Calculated properties

Calculations on VW2B6 in R-3m with r2SCAN+rVV10 yield a unit cell volume (hexagonal axes, Z = 3) of 233.3 Å³.
With r2SCAN, we obtain for La4PtSn8 in Pmm2 a unit cell volume of 373.0 Å³ and a number of formula units Z of 1.
With revTPSS, we obtain for Ba2Al4Si3Ge in P-4m2 a unit cell volume of 216.9 Å³, a number of formula units Z of 1 and a volume per atom of 21.69 Å³.
Calculations on Ba2CuO2I in P2_1/m with r2SCAN+rVV10 yield a unit cell volume (24 atoms) of 669.1 Å³.